Crystal  Space group  Method  Elastic constant (C11) [GPa]  Elastic constant (C12) [GPa]  Elastic constant (C13) [GPa]  Elastic constant (C33) [GPa]  Elastic constant (C44) [GPa]  Elastic constant (C66) [GPa]
intermetallic TiTaRh6  P4/mmm  r2SCAN meta-GGA  504  112  195  418  194  110